{"formula": "orthorhombic Ni4GaSi", "sg": "#26", "xc": "r2SCAN meta-GGA", "N(EF) [per eV per atom]": 0.34}